At the DFT-r2SCAN level, migration of the Re_Zr–Va_Zr pair in rock-salt zirconium(III) nitride [Fm-3m] (remark: The lowest form has the vacancy as far from the guest as the definition allows, so they may repel, and be kept together only by the definition) shows a ΔE_m for 3D migration of 3.40 eV and a highest saddle-point energy for solute jumps of 3.16 eV.
At the r2SCAN+rVV10 level, SrLu2Se4 [Pnma] shows a cell volume per atom of 26.3 Å³ per atom.
At the PBEsol+D3(BJ) level, ZnAlAsSe [R3m] shows a bulk modulus K of 70 GPa.
At the r2SCAN+U level, CrPaZrO6 [P-31c] shows a modulus of the zirconium nuclear quadrupole coupling e²Qq/h of 36.7 MHz, a highest-frequency Zr NQR line of 11.0 MHz, an electric field gradient (EFG) V_zz at oxygen nuclei of 4.93 ×10²¹ V/m², an asymmetry parameter η of the O EFG tensor of 0.38, a modulus of the oxygen nuclear quadrupole coupling e²Qq/h of 3.05 MHz and a highest-frequency O NQR line of 0.892 MHz.